DFT results

With HSE06 + spin-orbit coupling, we obtain for electrons in Ca2HfS4 (Cmmm) a S (600 K, doping 1e+18 cm⁻³) of -587 μV/K, a S (600 K, doping 1e+19 cm⁻³) of -391 μV/K, a S (600 K, doping 1e+20 cm⁻³) of -210 μV/K and a S (600 K, doping 1e+21 cm⁻³) of -83 μV/K. Calculations on tetragonal ZrVO$_4$ (zirconium vanadium oxide) (I4$_1$/a, #88) with r2SCAN+U yield a V atomic magnetic moment μ(V) of 0.76 μ_B. With r2SCAN + spin-orbit coupling, we obtain for holes in tetragonal Na$_4$OBr$_2$ (I4/mmm, #139) (remark: The holes are so heavy that they may hop rather than move in bands, which the calculation assumes) a S (600 K, doping 1e+18 cm⁻³) of 844 μV/K, a S (600 K, doping 1e+19 cm⁻³) of 646 μV/K, a S (600 K, doping 1e+20 cm⁻³) of 447 μV/K and a S (600 K, doping 1e+21 cm⁻³) of 248 μV/K. Calculations on monoclinic Ca$_2$LaNbO$_6$ (calcium lanthanum niobium oxide) (Pc, #7) with r2SCAN meta-GGA yield an energy above the convex hull of 0.0 meV per atom, a crystal binding energy relative to isolated atoms of 6.53 eV/atom and a calculated density of 4.97 g/cm^3. Calculations on a vacant Ca site in cubic Ba$_2$CaTeO$_6$ (Fm$\bar{3}$m, #225) with r2SCAN with HSE06 band edges yield an unpaired-spin count for q = -1 of 1 and an unpaired-spin count for q = -2 of 0.00. Calculations on H in an interstitial position in trigonal Li$_3$DySb$_2$ (lithium dysprosium antimonide) (P$\bar{3}$m1, #164) with r2SCAN with HSE06 band edges (remark: 4f levels left out) yield a (0/-1) level relative to the valence band maximum of 0.01 eV and a (0/-1) level's depth below the conduction band minimum of 0.12 eV. With r2SCAN meta-GGA, we obtain for Ti5WGa4 (P4/mmm) a net spin moment μ$_S$ from a spin-orbit calculation of 0.85 μB per formula unit. Calculations on BaNiO2 (barium nickel oxide) (Cmcm) (temperature: 600 K) with r2SCAN+U yield a median speed of heat-carrying phonons along the highest-κ direction of 3.6 km/s and a median relaxation time τ of the heat carriers in the direction of maximum thermal conductivity of 1.0 ps. Calculations on monoclinic Na$_3$Pa$_2$NpTe$_6$ (sodium protactinium neptunium telluride) (C2/m, #12) with r2SCAN+rVV10 yield a NN Pa–Te separation of 3.11 Å, a NN Np–Te separation of 3.15 Å and a NN Na–Te separation of 3.17 Å. With PET-MAD-S 1.6 (machine-learned potential), we obtain for cubic intermetallic TiV$_2$Ru (F$\bar{4}$3m, #216) (under 9 GPa pressure) a minimum optical phonon frequency ω$_{min}$ at the Γ point (imaginary modes negative) of 233.2 cm⁻¹. Calculations on monoclinic NiIrSe$_4$ (nickel iridium selenide) (C2/m, #12) with r2SCAN+rVV10 yield a computed monolayer energy gap of 0.00 eV. Calculations on orthorhombic intermetallic NdPdCd$_2$ (Cmcm, #63) with r2SCAN meta-GGA yield a bulk elastic modulus of 80 GPa.